DFT results

compound	space group	method	result
Rh2B	Fdd2, orthorhombic	r²SCAN	volume of the unit cell (48 atoms) 565.0 Å³
Ti4Pd2SiGe3	Amm2	r2SCAN+SOC	conventional cell volume 309.3 Å³; number of formula units Z 2; volume per atom 15.46 Å³